Simulation summary

## chalcopyrite AgInTe$_{2}$
r²SCAN results
shear modulus (Hill average): 14.13 GPa
Young's modulus (Hill average): 38.08 GPa
elastic constant C11: 52.97 GPa
elastic constant C12: 35.48 GPa
elastic constant C13: 36.11 GPa

## MgHgGe$_{2}$As$_{4}$ [I-4, #82], +1.2% [001] uniaxial strain
r²SCAN results
lowest optical phonon at the zone centre (negative if imaginary): 42.53 cm⁻¹

## NiPt2Se6 [C2/m], at 600 K
r2SCAN+rVV10 results
lattice thermal conductivity within one 100 nm grain (a): 0.65 W/(m K)
lattice thermal conductivity within one 100 nm grain (b): 12 W/(m K)
lattice thermal conductivity within one 100 nm grain (c): 6.0 W/(m K)

## Zn$_{2}$Hg$_{3}$S$_{2}$Te$_{3}$ [Cm, #8]
HSE results
remark: doubtful: it includes the strain energy of another functional's geometry
formation energy: -0.41 eV per atom

## Mn$_{5}$ON$_{4}$ [Immm, #71]
r2SCAN+SOC results
magnetic anisotropy constant: 0.16 MJ/m³
magnetic anisotropy energy: 0.019 meV per magnetic atom

## SrIrPdGaSn [P4/nmm]
r²SCAN results
electrons per atom (filled shells, Ir 5d): 8.2
band centre from the Fermi level (filled shells, Ir 5d): -2.30 eV
electrons per atom (filled shells, Pd 4d): 9.4
band centre from the Fermi level (filled shells, Pd 4d): -3.32 eV
electrons per atom (filled shells, Ga 4s): 1.3
band centre from the Fermi level (filled shells, Ga 4s): -6.80 eV

## Zr$_{4}$BN$_{3}$ [Pm-3m, #221]
phonons alone in r2SCAN, at 300 K results
mean free path of electrons at 300 K in r2SCAN, with any correction for spin-orbit coupling: 6.2 nm
phonon-limited resistivity at 300 K: 23.18 μΩ cm

## Rb$_{2}$BeF$_{4}$ [Pnma, #62]
r²SCAN results
highest polar longitudinal frequency: 884 cm-1

## Ta3IrAl2C [Fd-3m]
r²SCAN results
states at the Fermi level: 0.31 per eV per atom

## amorphous hafnium zirconium titanium oxide (Zr/(Hf+Zr+Ti) = 0.21, Ti/(Hf+Zr+Ti) = 0.05)
r²SCAN results
remark: a learned potential made the glass
static dielectric constant: 20.451

## YBr$_{2}$F [P6$_{3}$/mmc, #194]
r2SCAN+rVV10 results
formation energy: -2.94 eV per atom

## Sr$_{3}$Ag$_{4}$Ge$_{4}$ [Immm, #71]
r²SCAN results
bulk modulus: 58 GPa

## HfFeAl$_{5}$ [P4/mmm, #123]
r²SCAN results
remark: metallic, and in good metals electrons carry most of the heat
bulk over shear modulus: 1.36
longitudinal sound speed: 6.34 km/s
transverse sound speed: 3.86 km/s
mean sound speed: 4.27 km/s
Debye temperature: 504 K
minimum lattice thermal conductivity: 1.2 W/(m K)

## Ca$_{2}$TbUO$_{6}$ [R3, #146]
r2SCAN+U results
formation energy: -3.60 eV per atom

## Rb$_{2}$TiO$_{3}$ [Cmce, #64]
r²SCAN results
formation energy: -2.62 eV per atom

## Cu$_{2}$GaAlSe$_{2}$S$_{2}$ [C2, #5], (110) surface plane, outermost layer Se, subsurface Al, from the bulk band edges
HSE results
surface ionization energy: 5.86 eV